Computed values

Ra2CdSb2 in #72; r²SCAN+rVV10; energy above the convex hull 0.0 meV per atom; cohesive energy (E_coh) 3.03 eV atom⁻¹; crystallographic density D_x 6.69 g/cm^3; E_form (SOC) -0.976 eV atom⁻¹
NbVO5 in #62; r2SCAN; % change in a per 1% change in cell volume 0.29; relative change in lattice constant b (%) for a volume expansion of 1% 0.29; per cent change in c-axis length for a unit-cell volume change of 1 per cent 0.42
AgIn2 in #141; r2SCAN; resistivity × MFP, worst axis 15.3 ×10⁻¹⁶ Ω m²
Y5NiSe4 in I4/m, +2.4% biaxial strain in the (001) plane, other dimensions held; r2SCAN; average nearest-neighbor distance 2.793 Å; shortest Y nearest-neighbour distance 2.677 Å; longest center-to-vertex distance in the Y coordination polyhedron 3.130 Å
Ta2VRu3 in #194; r2SCAN; ΔE_f -0.27 eV atom⁻¹
Y5AgSe8 in #216; r²SCAN+rVV10; volume per atom 29.0 Å3/atom
SrCoAl4 in #51; r2SCAN; Drude plasma frequency 3.59 eV; root-mean-square Fermi velocity 5.08 ×10⁵ m/s; product of resistivity and mean free path 20.5 ×10⁻¹⁶ Ω m²; lowest plasma frequency ω_p 3.08 eV; maximum plasma frequency 3.95 eV; ρλ product along the best axis 17.4 ×10⁻¹⁶ Ω m²
Ca2NiIrSn4 in #38; r2SCAN; C_abs/V of a small sphere in water (400–700 nm) 16 μm²/μm³; C_abs/V of a small sphere in water (700–1350 nm) 6.8 μm²/μm³